{"formula": "TaPtTe5", "sg": "Cmcm", "case": "conduction electrons", "xc": "r2SCAN+SOC", "remark": "The undoped crystal's own electrons and holes change the coefficient by 10 μV/K or more up to 10²⁰ per cm³ at 300 K, up to 10²⁰ at 600 K and up to 10²¹ at 900 K, and the second set's often at heavier doping and lower temperature too. Those values, of which some even have their sign reversed, hang on the overlap, and on giving electrons and holes the same relaxation time. r2SCAN can close a real gap", "S at carrier concentration 1e+18 cm⁻³ and T = 300 K [μV K⁻¹]": 4, "S at carrier concentration 1e+19 cm⁻³ and T = 300 K [μV K⁻¹]": 4, "S at carrier concentration 1e+20 cm⁻³ and T = 300 K [μV K⁻¹]": 5, "S at carrier concentration 1e+21 cm⁻³ and T = 300 K [μV K⁻¹]": 5}